DFT results

Calculations on intermetallic Cr3Rh5 (space group Amm2, no. 38) with r²SCAN yield a crystal binding energy relative to isolated atoms of 4.86 eV atom⁻¹, a DOS at E_F of 0.80 per eV per atom, a Sommerfeld constant without mass enhancement of 15.04 mJ/(mol K²) and a mass density of 10.28 g/cm^3.
With r²SCAN, we obtain for Nb2AlB6 (niobium aluminum boride) (space group P6/mmm, no. 191) an E_hull of 64 meV per atom, a crystal binding energy relative to isolated atoms of 6.45 eV atom⁻¹, a DOS at E_F of 0.23 per eV per atom, a Sommerfeld constant without mass enhancement of 4.95 mJ/(mol K²) and a mass density of 5.73 g/cm^3.
Calculations on YRh3P (yttrium rhodium phosphide) (space group I4mm, no. 107) with r²SCAN yield an E_hull of 15 meV per atom, a crystal binding energy relative to isolated atoms of 5.75 eV atom⁻¹, a DOS at E_F of 0.42 per eV per atom, a Sommerfeld constant without mass enhancement of 4.95 mJ/(mol K²) and a mass density of 8.71 g/cm^3.
With r²SCAN, we obtain for SrPtZn2Al (space group Imm2) an E_hull of 71 meV per atom, a crystal binding energy relative to isolated atoms of 3.40 eV atom⁻¹, a DOS at E_F of 0.45 per eV per atom, a Sommerfeld constant without mass enhancement of 5.30 mJ/(mol K²), a mass density of 7.27 g/cm^3 and a DFT+SOC formation energy of -0.583 eV atom⁻¹.
With r²SCAN, we obtain for intermetallic Mg2IrPt (space group P4/mmm, no. 123) an E_hull of 38 meV per atom, a crystal binding energy relative to isolated atoms of 4.67 eV atom⁻¹, a DOS at E_F of 0.34 per eV per atom, a Sommerfeld constant without mass enhancement of 3.16 mJ/(mol K²), a mass density of 12.05 g/cm^3 and a DFT+SOC formation energy of -0.584 eV atom⁻¹.
Calculations on 3R-MoSe2 (space group R3m) with r²SCAN+rVV10 yield a V(300 K) of 20.81 Å^3/atom, a theoretical density at a temperature of 300 K of 6.75 g/cm^3, a static bulk modulus of 37 GPa, a bulk modulus B at 0 K of 36 GPa, a bulk modulus B at 300 K of 34 GPa and a Cp at 300 K of 68.7 J/(mol K). Experiment gives MoSe2 (P63/mmc) a bulk modulus of 45.7 GPa and a heat capacity of 70.584 J/(mol K) (298.15 K). Experiment gives MoSe2 (hexagonal, P63/mmc) a density of 6.9806 g/cm³ (single crystal).
With r²SCAN+rVV10, we obtain for amorphous Ta–Nb–Y–O (17.6 at.% Ta, 8.8 at.% Nb, 2.9 at.% Y and 70.6 at.% O) (remark: a learned potential made the glass) a S_vib(300 K) of 2.45 k_B per atom and a zero-point vibrational energy of 70.8 meV per atom.
With r²SCAN, we obtain for intermetallic SrPdIn2 (space group Cmcm, no. 63) an isochoric molar heat capacity at 50 K of 52.0 J/(mol K), an isochoric molar heat capacity at 100 K of 82.8 J/(mol K), an isochoric molar heat capacity at 200 K of 94.8 J/(mol K), an isochoric molar heat capacity at 298 K of 97.6 J/(mol K), an isochoric molar heat capacity at 600 K of 99.2 J/(mol K) and an isochoric molar heat capacity at 1000 K of 99.6 J/(mol K).
With r²SCAN, we obtain for Ti2Rh2Cu2InAl (space group P-4m2) an E_hull of 66 meV per atom, a crystal binding energy relative to isolated atoms of 4.81 eV atom⁻¹, a DOS at E_F of 0.75 per eV per atom, a Sommerfeld constant without mass enhancement of 14.16 mJ/(mol K²) and a mass density of 8.12 g/cm^3.
With r²SCAN, we obtain for amorphous Si56W44 (remark: a learned potential made the glass) a S_vib(300 K) of 3.37 k_B per atom and a zero-point vibrational energy of 43.5 meV per atom.
Calculations on Zr2V4Si3C3 (space group C2/c) with r²SCAN yield an E_hull of 44 meV per atom, a crystal binding energy relative to isolated atoms of 6.29 eV atom⁻¹, a DOS at E_F of 0.67 per eV per atom, a Sommerfeld constant without mass enhancement of 18.8 mJ/(mol K²) and a mass density of 5.67 g/cm^3.
With r²SCAN, we obtain for AgIn with 4 of 10 Ag atoms replaced by Ni (remark: it fails the test of stability) a relative volume change upon formation from the pure elements of -6.32 %, a formation energy of -0.0405 eV/atom and an energy relative to the lowest-energy decomposition products of 0.0994 eV/atom.